Computed values

Calculations on KCaCl3 (potassium calcium trichloride) (R3c) with r2SCAN+rVV10 yield a unit cell volume (hexagonal axes) of 867.3 Å³, a number of atoms in the cell of 30 and a volume per atom of 28.91 Å³.
With r2SCAN+SOC, we obtain for SnIn2C (P63/mmc) a cell volume V of 158.9 Å³ and a number of atoms in the cell of 8.
With r2SCAN+rVV10, we obtain for Th2Y6N7 (Fm-3m) a unit cell volume (60 atoms) of 992.4 Å³.
Calculations on K3P4F3 (P2/m) with r2SCAN+rVV10 yield a cell volume V of 177.2 Å³ and a number of atoms in the cell of 10.
Calculations on Ag8AuPt2 (C2/m) with GGA-PBEsol yield a cell volume of 358.2 Å³ and a number of atoms in the cell of 22.
Calculations on SnCdSbCl (Amm2) with GGA-PBEsol yield a unit cell volume of 202.6 Å³ and a number of formula units Z of 2.
With GGA-PBE, we obtain for RhFeF6 (R-3) a unit cell volume (hexagonal axes, Z = 3) of 317.3 Å³.
Calculations on Sn5Ge4Si (R3m) with SevenNet-l3i5 (machine-learned potential) yield a unit cell volume (hexagonal axes) of 871.0 Å³ and a number of formula units Z of 3.
With PET-MAD-S 1.6 (machine-learned potential), we obtain for LaY5Bi6 (C2/m) a unit cell volume (Z = 2) of 778.8 Å³.
Calculations on MnVOF5·4H2O (P21) with r2SCAN+U+rVV10 yield a unit cell volume (Z = 2) of 364.0 Å³ and a volume per atom of 9.100 Å³.
Calculations on GaFe7 (I4/mmm) with r²SCAN yield a unit cell volume (Z = 2) of 190.1 Å³ and a volume per atom of 11.88 Å³.
With r2SCAN+D4, we obtain for PSI3 (Pnma) a conventional cell volume of 785.8 Å³ and a number of formula units Z of 4.